Task: estimate the r²SCAN+rVV10 result for InSbSe2 in R-3m, No. 166.
Answer: heat capacity C_v at 50 K 60.8 J/(mol K), heat capacity C_v at 100 K 86.8 J/(mol K), heat capacity C_v at 200 K 96.4 J/(mol K), heat capacity C_v at 298 K 98.0 J/(mol K), heat capacity C_v at 600 K 99.2 J/(mol K) and heat capacity C_v at 1000 K 99.6 J/(mol K)

Task: estimate the r2SCAN result for MgNb2O6 in P21/c, No. 14.
Answer: heat capacity C_v at 50 K 17.1 J/(mol K), heat capacity C_v at 100 K 56.7 J/(mol K), heat capacity C_v at 200 K 126.9 J/(mol K), heat capacity C_v at 298 K 164.7 J/(mol K), heat capacity C_v at 600 K 205.2 J/(mol K) and heat capacity C_v at 1000 K 216.9 J/(mol K)

Q: What does r²SCAN+rVV10 give for C8H12Br4 in P21/c, No. 14?
A: The heat capacity C_v at 50 K is 84 J/(mol K), the heat capacity C_v at 100 K is 127 J/(mol K), the heat capacity C_v at 200 K is 178 J/(mol K), the heat capacity C_v at 298 K is 230 J/(mol K), the heat capacity C_v at 600 K is 370 J/(mol K) and the heat capacity C_v at 1000 K is 463 J/(mol K).

Experiment gives TiO (α) a heat capacity of 9.55 cal/(mol K) (298 K).
Task: estimate the r²SCAN+U result for TiO in P-62m.
Answer: heat capacity C_v at 50 K 1.8 J/(mol K), heat capacity C_v at 100 K 10.4 J/(mol K), heat capacity C_v at 200 K 27.8 J/(mol K), heat capacity C_v at 298 K 37.2 J/(mol K), heat capacity C_v at 600 K 46.2 J/(mol K) and heat capacity C_v at 1000 K 48.4 J/(mol K)

As measured, LaAlO3 (R-3c) has a heat capacity of 185.29 J/(mol K) for La2Al2O6 (298 K).
Q: What does r2SCAN give for rhombohedral LaAlO3?
A: The heat capacity C_v at 50 K is 12.5 J/(mol K), the heat capacity C_v at 100 K is 35.0 J/(mol K), the heat capacity C_v at 200 K is 72.0 J/(mol K), the heat capacity C_v at 298 K is 93.5 J/(mol K), the heat capacity C_v at 600 K is 115.0 J/(mol K) and the heat capacity C_v at 1000 K is 121.0 J/(mol K).

Q: What does r2SCAN give for C11b Zr2Cu?
A: The heat capacity C_v at 50 K is 27.9 J/(mol K), the heat capacity C_v at 100 K is 54.3 J/(mol K), the heat capacity C_v at 200 K is 68.7 J/(mol K), the heat capacity C_v at 298 K is 72.0 J/(mol K), the heat capacity C_v at 600 K is 74.1 J/(mol K) and the heat capacity C_v at 1000 K is 74.7 J/(mol K).

Q: What does r²SCAN+rVV10 give for AsS2 in P21, No. 4?
A: The heat capacity C_v at 50 K is 19.5 J/(mol K), the heat capacity C_v at 100 K is 39.6 J/(mol K), the heat capacity C_v at 200 K is 59.7 J/(mol K), the heat capacity C_v at 298 K is 66.9 J/(mol K), the heat capacity C_v at 600 K is 72.6 J/(mol K) and the heat capacity C_v at 1000 K is 74.1 J/(mol K).

Task: estimate the r²SCAN+rVV10 result for ordered Sr0.2Ca0.8Te in I4/mmm, No. 139.
Answer: heat capacity C_v at 50 K 22.2 J/(mol K), heat capacity C_v at 100 K 38.6 J/(mol K), heat capacity C_v at 200 K 46.6 J/(mol K), heat capacity C_v at 298 K 48.4 J/(mol K), heat capacity C_v at 600 K 49.4 J/(mol K) and heat capacity C_v at 1000 K 49.8 J/(mol K)

Measurements on GaTe (C2/m) find a heat capacity of 49.4 J/(mol K) (298 K).
Q: What does r²SCAN+rVV10 give for GaTe in R3m, No. 160?
A: The heat capacity C_v at 50 K is 20.6 J/(mol K), the heat capacity C_v at 100 K is 36.0 J/(mol K), the heat capacity C_v at 200 K is 45.4 J/(mol K), the heat capacity C_v at 298 K is 47.8 J/(mol K), the heat capacity C_v at 600 K is 49.4 J/(mol K) and the heat capacity C_v at 1000 K is 49.6 J/(mol K).

Q: What does r²SCAN+U give for TbCoO3 in Pnma, No. 62?
A: The heat capacity C_v at 50 K is 12.0 J/(mol K), the heat capacity C_v at 100 K is 33.5 J/(mol K), the heat capacity C_v at 200 K is 71.5 J/(mol K), the heat capacity C_v at 298 K is 93.5 J/(mol K), the heat capacity C_v at 600 K is 115.0 J/(mol K) and the heat capacity C_v at 1000 K is 121.0 J/(mol K).

Task: estimate the r2SCAN result for Ta2Si in I4/mcm.
Answer: heat capacity C_v at 50 K 18.0 J/(mol K), heat capacity C_v at 100 K 39.9 J/(mol K), heat capacity C_v at 200 K 59.4 J/(mol K), heat capacity C_v at 298 K 66.6 J/(mol K), heat capacity C_v at 600 K 72.6 J/(mol K) and heat capacity C_v at 1000 K 74.1 J/(mol K)

Q: What does r2SCAN give for In2(HPO3)3 in P63/m, No. 176?
A: The heat capacity C_v at 50 K is 56 J/(mol K), the heat capacity C_v at 100 K is 116 J/(mol K), the heat capacity C_v at 200 K is 197 J/(mol K), the heat capacity C_v at 298 K is 250 J/(mol K), the heat capacity C_v at 600 K is 338 J/(mol K) and the heat capacity C_v at 1000 K is 382 J/(mol K).

Task: estimate the r²SCAN+rVV10 result for C14H26CoO6 in P-1, No. 2.
Answer: heat capacity C_v at 50 K 89 J/(mol K), heat capacity C_v at 100 K 202 J/(mol K), heat capacity C_v at 200 K 334 J/(mol K), heat capacity C_v at 298 K 432 J/(mol K), heat capacity C_v at 600 K 691 J/(mol K) and heat capacity C_v at 1000 K 879 J/(mol K)

Q: What does r2SCAN give for BaIn2 in Imma, No. 74?
A: The heat capacity C_v at 50 K is 45.3 J/(mol K), the heat capacity C_v at 100 K is 64.8 J/(mol K), the heat capacity C_v at 200 K is 72.0 J/(mol K), the heat capacity C_v at 298 K is 73.5 J/(mol K), the heat capacity C_v at 600 K is 74.4 J/(mol K) and the heat capacity C_v at 1000 K is 74.7 J/(mol K).

Q: What does r2SCAN give for ordered ZnSe0.5S0.5 in P3m1, No. 156?
A: The heat capacity C_v at 50 K is 14.0 J/(mol K), the heat capacity C_v at 100 K is 29.4 J/(mol K), the heat capacity C_v at 200 K is 42.4 J/(mol K), the heat capacity C_v at 298 K is 46.2 J/(mol K), the heat capacity C_v at 600 K is 49.0 J/(mol K) and the heat capacity C_v at 1000 K is 49.6 J/(mol K).

Q: What does r2SCAN give for Rh2(SO4)3 in R-3, No. 148?
A: The heat capacity C_v at 50 K is 39 J/(mol K), the heat capacity C_v at 100 K is 104 J/(mol K), the heat capacity C_v at 200 K is 201 J/(mol K), the heat capacity C_v at 298 K is 265 J/(mol K), the heat capacity C_v at 600 K is 360 J/(mol K) and the heat capacity C_v at 1000 K is 398 J/(mol K).

Task: estimate the r2SCAN result for CuGeAsS in R3m, No. 160.
Answer: heat capacity C_v at 50 K 27.2 J/(mol K), heat capacity C_v at 100 K 56.8 J/(mol K), heat capacity C_v at 200 K 83.2 J/(mol K), heat capacity C_v at 298 K 91.6 J/(mol K), heat capacity C_v at 600 K 97.6 J/(mol K) and heat capacity C_v at 1000 K 98.8 J/(mol K)

Task: estimate the r2SCAN result for Pb2OF2 in P42/nmc, No. 137.
Answer: heat capacity C_v at 50 K 44.5 J/(mol K), heat capacity C_v at 100 K 78.5 J/(mol K), heat capacity C_v at 200 K 105.5 J/(mol K), heat capacity C_v at 298 K 114.5 J/(mol K), heat capacity C_v at 600 K 122.0 J/(mol K) and heat capacity C_v at 1000 K 123.5 J/(mol K)

Task: estimate the r²SCAN+U result for Mg4MnO5 in C2/m.
Answer: heat capacity C_v at 50 K 8 J/(mol K), heat capacity C_v at 100 K 51 J/(mol K), heat capacity C_v at 200 K 144 J/(mol K), heat capacity C_v at 298 K 190 J/(mol K), heat capacity C_v at 600 K 232 J/(mol K) and heat capacity C_v at 1000 K 243 J/(mol K)

Q: What does r2SCAN give for Na6MnS4 in P63mc, No. 186?
A: The heat capacity C_v at 50 K is 73 J/(mol K), the heat capacity C_v at 100 K is 170 J/(mol K), the heat capacity C_v at 200 K is 239 J/(mol K), the heat capacity C_v at 298 K is 257 J/(mol K), the heat capacity C_v at 600 K is 270 J/(mol K) and the heat capacity C_v at 1000 K is 273 J/(mol K).

Q: What does r2SCAN give for Nd3NbO7 in Pnma, No. 62?
A: The heat capacity C_v at 50 K is 42 J/(mol K), the heat capacity C_v at 100 K is 101 J/(mol K), the heat capacity C_v at 200 K is 183 J/(mol K), the heat capacity C_v at 298 K is 221 J/(mol K), the heat capacity C_v at 600 K is 258 J/(mol K) and the heat capacity C_v at 1000 K is 268 J/(mol K).

Q: What does r2SCAN give for Pr3Si2S8I in C2/c, No. 15?
A: The heat capacity C_v at 50 K is 92 J/(mol K), the heat capacity C_v at 100 K is 188 J/(mol K), the heat capacity C_v at 200 K is 273 J/(mol K), the heat capacity C_v at 298 K is 308 J/(mol K), the heat capacity C_v at 600 K is 337 J/(mol K) and the heat capacity C_v at 1000 K is 344 J/(mol K).

Q: What does r2SCAN give for KNaNdNbO5 in P4/nmm, No. 129?
A: The heat capacity C_v at 50 K is 37.8 J/(mol K), the heat capacity C_v at 100 K is 90.0 J/(mol K), the heat capacity C_v at 200 K is 152.1 J/(mol K), the heat capacity C_v at 298 K is 181.8 J/(mol K), the heat capacity C_v at 600 K is 211.5 J/(mol K) and the heat capacity C_v at 1000 K is 219.6 J/(mol K).

Experiment gives LiCl (Fm-3m) a heat capacity of 47.99 J/(mol K) (298 K).
Q: What does r2SCAN give for B1 LiCl?
A: The heat capacity C_v at 50 K is 9.4 J/(mol K), the heat capacity C_v at 100 K is 27.8 J/(mol K), the heat capacity C_v at 200 K is 42.0 J/(mol K), the heat capacity C_v at 298 K is 46.0 J/(mol K), the heat capacity C_v at 600 K is 48.8 J/(mol K) and the heat capacity C_v at 1000 K is 49.6 J/(mol K).

Q: What does r2SCAN give for BaZn(CO3)F2 in P63/m?
A: The heat capacity C_v at 50 K is 35.2 J/(mol K), the heat capacity C_v at 100 K is 80.8 J/(mol K), the heat capacity C_v at 200 K is 125.6 J/(mol K), the heat capacity C_v at 298 K is 146.4 J/(mol K), the heat capacity C_v at 600 K is 176.0 J/(mol K) and the heat capacity C_v at 1000 K is 188.8 J/(mol K).

Task: estimate the r2SCAN result for BiZn2SbO6 in R3, No. 146.
Answer: heat capacity C_v at 50 K 46 J/(mol K), heat capacity C_v at 100 K 96 J/(mol K), heat capacity C_v at 200 K 163 J/(mol K), heat capacity C_v at 298 K 199 J/(mol K), heat capacity C_v at 600 K 234 J/(mol K) and heat capacity C_v at 1000 K 244 J/(mol K)

Q: What does r2SCAN give for YAgOTe in P4/nmm?
A: The heat capacity C_v at 50 K is 37.2 J/(mol K), the heat capacity C_v at 100 K is 62.8 J/(mol K), the heat capacity C_v at 200 K is 83.2 J/(mol K), the heat capacity C_v at 298 K is 90.8 J/(mol K), the heat capacity C_v at 600 K is 97.2 J/(mol K) and the heat capacity C_v at 1000 K is 98.8 J/(mol K).

Q: What does r2SCAN give for CoP2 in P21/c?
A: The heat capacity C_v at 50 K is 3.0 J/(mol K), the heat capacity C_v at 100 K is 19.2 J/(mol K), the heat capacity C_v at 200 K is 48.0 J/(mol K), the heat capacity C_v at 298 K is 60.3 J/(mol K), the heat capacity C_v at 600 K is 70.8 J/(mol K) and the heat capacity C_v at 1000 K is 73.2 J/(mol K).

Q: What does r2SCAN give for Na2Cu2Si4O11 in P-1?
A: The heat capacity C_v at 50 K is 48 J/(mol K), the heat capacity C_v at 100 K is 131 J/(mol K), the heat capacity C_v at 200 K is 251 J/(mol K), the heat capacity C_v at 298 K is 319 J/(mol K), the heat capacity C_v at 600 K is 414 J/(mol K) and the heat capacity C_v at 1000 K is 450 J/(mol K).

Task: estimate the r2SCAN result for alpha-Zn2V2O7.
Answer: heat capacity C_v at 50 K 40 J/(mol K), heat capacity C_v at 100 K 95 J/(mol K), heat capacity C_v at 200 K 166 J/(mol K), heat capacity C_v at 298 K 204 J/(mol K), heat capacity C_v at 600 K 250 J/(mol K) and heat capacity C_v at 1000 K 264 J/(mol K)

Q: What does r2SCAN give for GaAl2P3 in Cc, No. 9?
A: The heat capacity C_v at 50 K is 19.2 J/(mol K), the heat capacity C_v at 100 K is 54.0 J/(mol K), the heat capacity C_v at 200 K is 103.8 J/(mol K), the heat capacity C_v at 298 K is 124.8 J/(mol K), the heat capacity C_v at 600 K is 142.8 J/(mol K) and the heat capacity C_v at 1000 K is 147.0 J/(mol K).

Q: What does r2SCAN give for CaAuAs in P63/mmc, No. 194?
A: The heat capacity C_v at 50 K is 34.5 J/(mol K), the heat capacity C_v at 100 K is 57.0 J/(mol K), the heat capacity C_v at 200 K is 69.3 J/(mol K), the heat capacity C_v at 298 K is 72.3 J/(mol K), the heat capacity C_v at 600 K is 74.1 J/(mol K) and the heat capacity C_v at 1000 K is 74.7 J/(mol K).